First-principles data

With r2SCAN, we obtain for FrNp2F8 (francium neptunium fluoride) (C2/m, monoclinic) a total DOS at the Fermi energy calculated with SOC of 0.81 per eV per atom.
Calculations on Ni3Sn(PO4)4 (Pm, monoclinic) with r2SCAN+U yield a Ni 3d PDOS at EF (states/eV/Ni atom) of 0.15, a Sn 5s PDOS at EF (states/eV/Sn atom) of 0.001, a Sn 5p PDOS at EF (states/eV/Sn atom) of 0.001, a P 3p PDOS at EF (states/eV/P atom) of 0.004 and an O 2p PDOS at EF (states/eV/O atom) of 0.087.